According to DFT-r2SCAN, Cl8H4K12O24Pd3PtS8 [#1] has a unit-cell volume (Z = 1) of 1109 Å³ and a volume per atom of 18.48 Å³. At the DFT-r2SCAN level, Al2AsP [P-4m2] shows a cell volume V of 86.72 Å³, a number of atoms in the cell of 4 and a volume per atom of 21.68 Å³. According to DFT-PBEsol, FeP2Rh [#11] has a cell volume (Z = 2) of 98.00 Å³ and a volume per atom of 12.25 Å³. At the DFT-PBEsol level, Ge2SSe3 [#42] shows a cell volume V of 503.6 Å³, a number of formula units Z of 4 and a volume per atom of 20.98 Å³.